First-principles data

Formula; Symmetry; Method; Unit cell volume [Å³]; Number of atoms in the cell
L12 Fe3Pt; Pm-3m; OFR2; 50.60; 4